When Mg2NiAs2 [P63/mmc] is calculated with r2SCAN, the nearest neighbours (Ni–As) is 2.36 Å and the nearest neighbours (Mg–As) is 2.68 Å.